First-principles data

Q: What does DFT (PBEsol) give for Ba8ZnGa2 [C2/m]?
A: The volume is 39.9 Å³ per atom.

Q: What does r2SCAN+rVV10 give for BaPtBiSb [Cmcm]?
A: The field gradient Vzz (Ba) is -0.85 ×10²¹ V/m², the field gradient's asymmetry (Ba) is 0.73, the quadrupole coupling size (Ba) is 4.85 MHz, the highest NQR line (Ba) is 2.63 MHz, the field gradient Vzz (Bi) is -68.6 ×10²¹ V/m² and the field gradient's asymmetry (Bi) is 0.67.

Task: estimate the PET-MAD-S 1.6 (machine-learned potential) result for cubic Fr2KAlCl6 [No. 225].
Answer: energy of formation -2.14 eV per atom

Task: estimate the DFT (r2SCAN) result for Ta2SnN [P-3m1].
Answer: bulk modulus 76 GPa

Q: What does DFT (r2SCAN) give for rhombohedral Ag2Ga4Al [No. 166]?
A: The nearest neighbours (Ga–Al) is 2.71 Å, the nearest neighbours (Ga–Ga) is 2.72 Å and the nearest neighbours (Ag–Ga) is 2.77 Å.

Task: estimate the DFT (r2SCAN) result for trigonal NiAgB2F8 [No. 164] (at the lattice parameters of PdAgB2F8).
Answer: mean distance to the nearest neighbour 1.586 Å and mean distance from the Ni site to its 6 nearest neighbours 2.123 Å

Task: estimate the hybrid DFT (HSE06) result for the (101) surface of CuInTe2 [I-42d] (ending in Te over In, from the bulk band edges).
Answer: surface electron affinity 4.16 eV

Task: estimate the DFT (r2SCAN) result for LaOBr [P4/nmm].
Answer: electronic permittivity 4.30, ionic permittivity 10.3, refractive index 2.07, birefringence 0.075, reflectance below the gap 0.122 and electronic polarisability 8.20 Å³ per formula unit
When LaOBr (tetragonal, P4/nmm) is measured, the refractive index is 2 (Tb- or Tm-doped phosphor).

Q: What does hybrid DFT (HSE06) give for an iron substitutional on magnesium (Fe_Mg) in non-crystalline O60Si20Ca10Mg10 (arithmetic mean over sites) (remark: this method missed its lab check; a learned potential made the glass; HSE06 spreads holes too much in silica)?
A: The vertical level above valence band (charge +1 to 0) is 3.80 eV, the vertical level below conduction band (charge +1 to 0) is 1.93 eV, the vertical level above valence band (charge 0 to +1) is 0.92 eV, the vertical level below conduction band (charge 0 to +1) is 4.82 eV, the vertical level above valence band (charge -1 to 0) is 3.59 eV and the vertical level below conduction band (charge -1 to 0) is 2.15 eV.

Q: What does DFT (r2SCAN) give for a (10-11) slab of rhombohedral GaRhF6 [No. 148] (top layer half a plane of Ga, then F)?
A: The theoretical gap at face is 1.37 eV.

Q: What does r2SCAN+rVV10 give for Xe(111) [Fm-3m] on top of InGaZnO4(11-20) [R3m]?
A: The work of separation is 0.243 J/m², the shortest distance across is 3.28 Å and the interface dipole is -0.545 eV.

Q: What does hybrid DFT (HSE06) give for Cu2PbGeS2Se2 [C2]?
A: The theoretical band gap is 1.71 eV.

Task: estimate the r2SCAN+U shifted to the HSE06 gap result for monoclinic Na3Co(AsO4)(CO3) [No. 4].
Answer: refractive index at long wavelengths 1.65, electronic permittivity 2.72, refractive index at 589 nm 1.67, birefringence at long wavelengths 0.077, birefringence at 589 nm 0.080 and Abbe number 45

Task: estimate the r2SCAN+rVV10 result for I4/mmm TiGa3(001) on I4/m Hf5Te4(110).
Answer: work of separation 1.76 J/m², shortest distance across 2.64 Å and contact potential 0.79 eV

Q: What does r2SCAN+rVV10 give for monoclinic CsAl3Te5 [No. 14]?
A: The volume is 36.8 Å³ per atom.

Task: estimate the HSE06 + spin-orbit coupling result for orthorhombic Ga2Te3 [No. 44].
Answer: undoped conductivity over relaxation time (a, 600 K) 0.0026 ×10¹⁸ per Ω m s, undoped conductivity over relaxation time (a, 900 K) 0.092 ×10¹⁸ per Ω m s, undoped conductivity over relaxation time (b, 600 K) 0.00040 ×10¹⁸ per Ω m s, undoped conductivity over relaxation time (b, 900 K) 0.017 ×10¹⁸ per Ω m s, undoped conductivity over relaxation time (c, 600 K) 0.0013 ×10¹⁸ per Ω m s and undoped conductivity over relaxation time (c, 900 K) 0.044 ×10¹⁸ per Ω m s

Task: estimate the DFT (r2SCAN) result for La4MgPt [F-43m].
Answer: shear modulus 18.3 GPa, Young's modulus 48.2 GPa, Poisson ratio 0.32, density 6.70 g/cm³, hydrostatic bulk modulus 44.4 GPa and universal anisotropy index 0.04

Task: estimate the DFT (r2SCAN) result for the 193Ir Mössbauer spectrum of CaIrAuGa2 [P4/nmm].
Answer: isomer shift against Ir metal (Ir) 0.96 mm/s

Q: What does r2SCAN+rVV10 give for trigonal Mg2ZrN2 [No. 164]?
A: The theoretical band gap is 0.00 eV.

Task: estimate the DFT (r2SCAN) result for MgGaON [Pca21] (at 600 K).
Answer: lattice thermal conductivity 23 W/(m K), isotopically pure lattice thermal conductivity 24 W/(m K), lattice thermal conductivity in 100 nm grains 14 W/(m K), lattice thermal diffusivity 7.3 mm²/s, isochoric heat capacity 3.22 MJ/(m³ K) and heat capacity weighted anharmonic linewidth percent of frequency 1.1

Q: What does DFT (r2SCAN) give for orthorhombic Y7AuS5 [No. 63]?
A: The resistivity times mean free path along worst axis is 34.7 ×10⁻¹⁶ Ω m².

Task: estimate the DFT (r2SCAN) result for CaY2InO [P4/mmm].
Answer: absorption of a small sphere in water (400 to 700 nm) 20 μm²/μm³ and absorption of a small sphere in water (700 to 1350 nm) 3.9 μm²/μm³

Task: estimate the DFT (r2SCAN) result for orthorhombic Co4Al3Ge [No. 47].
Answer: largest atomic moment 0.79 μB, magnetisation 0.00 T, size of the spin polarisation at Fermi level 0.00 % and lead of parallel spins over the best other order -14 meV per magnetic atom

Task: estimate the HISS result for orthorhombic CaYZn4 [No. 71].
Answer: lowest optical phonon at the zone centre (negative if imaginary) -40.24 cm⁻¹